DFT results

Crystal	Symmetry	System	Method	Computed band gap [eV]	experiment
Zn4TeSSe2	P1	-	hybrid DFT (HSE06)	1.9	-
C5H3I2N	Fmm2	-	evGW@r2SCAN	5.7	-
Rb2Pa2S5	Cmce	-	hybrid DFT (HSE06)	0.8	-
LBO (lithium triborate)	Pna21	on the r2SCAN structure	hybrid DFT (HSE06)	8.3	band gap 7.75 eV (298 K, direct)
C6PF15	R-3	-	hybrid DFT (HSE06)	6.3	-
Mg4Ag2Au	R-3m	-	DFT (r2SCAN)	0.0	-
LiRhPdSi	F-43m	-	hybrid DFT (HSE06)	0.0	-
Sb3O6TeCl	Cm	-	hybrid DFT (HSE06)	3.8	-
Sc2Bi2Sb2Se9	Cm	-	r2SCANh	1.4	-
TiSnSb	Fddd	-	DFT (PBEsol)	0.0	-
Mg2ZnSeS2	Cmc21	-	hybrid DFT (HSE06)	3.9	-
Ir2S3 (iridium(III) sulfide)	Pbcn	-	HSEsol	1.8	-
Be7GeN6	C222	-	DD-RSH-CAM with spin-orbit coupling	5.3	-
MnPt4	I4/m	-	DFT (r2SCAN)	0.0	-
chalcopyrite zinc germanium nitride	-	-	mBJ	2.7	ZnGeN2 (orthorhombic, Pna21): band gap 3.3 eV
Sr6IrPd	C2/m	-	r2SCAN+rVV10	0.0	-
KHgBr3	Pm-3m	-	DFT (LDA)	0.0	-
K5TiCl8	Cmmm	-	r2SCAN+U+rVV10	1.9	-
K2LaCeS4	P2/m	-	hybrid DFT (HSE06)	3.0	-
CoCN2 (cobalt carbodiimide)	P63/mmc	-	rMS-RPBEl	0.0	-
Hf3Pd7	C2/m	-	DFT (r2SCAN)	0.0	-
Y2Ni4AsP3	P-4m2	-	hybrid DFT (HSE06)	0.0	-
Sc2FeRu3C2P2	Cm	-	DFT (PBEsol)	0.0	-
Bi2Sn2S5	P-3m1	-	hybrid DFT (HSE06)	0.7	-